Computed values

Task: estimate the r²SCAN result for Sr6CdZr(BO3)6 (R-3) (at 300 K).
Answer: cutoff frequency for 50% of the phonon heat transport in 100 nm grains 51 cm^-1 and cutoff frequency for 90% of the phonon heat transport in 100 nm grains 191 cm^-1

Task: estimate the r2SCAN+rVV10 result for BaSrMgSb2 (Cmc2_1) (T/K = 300).
Answer: cutoff frequency for 50% of the phonon heat transport in 100 nm grains 47 cm^-1 and cutoff frequency for 90% of the phonon heat transport in 100 nm grains 95 cm^-1